Compound; Space group; Case; Theory; Result
Al3NiLa4; Pmm2, No. 25; -; SG4; near-Fermi-level density of states (DOS, window half-width ≈ 0.2 eV) 1.086 states/eV per atom
Mg3Cu2In; P4/mmm; -0.75% biaxial strain in the (001) plane; r2SCAN; near-Fermi-level density of states (DOS, window half-width ≈ 0.2 eV) 0.282 states/eV per atom
Hf2FeCo6; C2/m; +1% biaxial strain in the (010) plane; r2SCAN; "near-Fermi-level density of states (DOS, window half-width ≈ 0.2 eV) 0.915 states/eV per atom; spin polarization around the Fermi energy -54.26 %; largest on-site spin moment 2.522 Bohr magnetons"
Ru3Ti5; P4/mmm, No. 123; -; r2SCAN; near-Fermi-level density of states (DOS, window half-width ≈ 0.2 eV) 0.678 states/eV per atom